DFT results

r²SCAN+rVV10 gives 2H-NbSe₂ a volumetric mass density of 6.175 g/cm³, an average nearest-neighbor distance of 2.601 Å, a cell length a of 3.464 Å, a cell parameter along the c axis of 12.98 Å and an average of the 6 shortest interatomic distances from the Nb site of 2.601 Å. When it is measured, the density is 6.3 g/cm³ (hexagonal, 298 K) and a = 3.44 Å. r2SCAN meta-GGA predicts that BiInO₄ (bismuth indium oxide) (P2/c, no. 13) has a volumetric mass density of 8.22 g/cm³, a decomposition energy ΔEd (compound minus competing phases) of 28 meV/atom and a cohesive energy of the solid of 3.97 eV/atom. GGA-PBEsol gives Ga₃BNP₃ (Amm2, no. 38) a volumetric mass density of 4.372 g/cm³, an average nearest-neighbor distance of 1.983 Å, a cell length a of 3.485 Å, a unit cell dimension b of 7.088 Å, a cell parameter along the c axis of 10.05 Å and an average distance from the P site to the atoms in its nearest-neighbour shell of 2.005 Å. r²SCAN+rVV10 gives RuIrO₅ (ruthenium iridium oxide) (Cmcm, no. 63) a volumetric mass density of 7.47 g/cm³, a decomposition energy ΔEd (compound minus competing phases) of 134 meV/atom, a cohesive energy of the solid of 4.92 eV/atom and a N(EF) of 0.13 per eV per atom. r²SCAN+U predicts that Co₃TeO₈ (R3̄m, no. 166) has a volumetric mass density of 5.41 g/cm³. GGA-PBEsol predicts that Zr₂SnPt intermetallic (C2/m, no. 12) (2/2 superlattice) has a volumetric mass density of 9.933 g/cm³, an average nearest-neighbor distance of 2.751 Å, a cell length a of 10.55 Å, a unit cell dimension b of 3.709 Å, a cell parameter along the c axis of 8.489 Å and a conventional-cell β of 92.75 degrees. r²SCAN+rVV10 predicts that C₄H₁₂F₆N₂Si (C2/c, no. 15) has a volumetric mass density of 1.84 g/cm³. r2SCAN meta-GGA gives Ba2Pt3ZnGa4 (P-4m2) a volumetric mass density of 9.42 g/cm³. r2SCAN meta-GGA predicts that Ni₂Pt intermetallic (C2/m, no. 12) has a volumetric mass density of 14 g/cm³. r2SCAN meta-GGA gives Ti₄ZnGa₃ intermetallic (Fmmm, no. 69) a volumetric mass density of 6.30 g/cm³, a decomposition energy ΔEd (compound minus competing phases) of 12 meV/atom, a cohesive energy of the solid of 4.06 eV/atom and a N(EF) of 0.67 per eV per atom. r²SCAN+rVV10 predicts that MgSn₂₄S₅₃ (magnesium tin sulfide) (Cm, no. 8) has a volumetric mass density of 4.03 g/cm³, a decomposition energy ΔEd (compound minus competing phases) of 38 meV/atom and a cohesive energy of the solid of 3.67 eV/atom. r2SCAN meta-GGA gives Ag₃CoCu₆Al₂ intermetallic (Cm, no. 8) a volumetric mass density of 8.414 g/cm³, an average nearest-neighbor distance of 2.586 Å, a cell length a of 13.61 Å, a unit cell dimension b of 3.761 Å, a cell parameter along the c axis of 7.593 Å and a conventional-cell β of 123.9 degrees. r2SCAN meta-GGA predicts that Cu₂ZnO₄ (copper zinc oxide) (Fd3̄m, no. 227) has a volumetric mass density of 5.996 g/cm³, an average nearest-neighbor distance of 1.960 Å, a cell length a of 8.282 Å and a shortest Cu nearest-neighbor distance of 1.984 Å. r2SCAN meta-GGA gives CsSr₄YAs₄ (cesium strontium yttrium arsenide) (P2/m, no. 10) a volumetric mass density of 3.96 g/cm³, a decomposition energy ΔEd (compound minus competing phases) of 102 meV/atom and a cohesive energy of the solid of 3.58 eV/atom. r2SCAN meta-GGA gives NbV₂Sn intermetallic (Ama2, no. 40) a volumetric mass density of 7.79 g/cm³. r2SCAN meta-GGA gives La4GePTe2 (Imma) (Imma order with 46% unlike pairs) a volumetric mass density of 5.952 g/cm³, an average nearest-neighbor distance of 3.111 Å, a cell length a of 8.954 Å, a unit cell dimension b of 8.985 Å and a cell parameter along the c axis of 12.68 Å.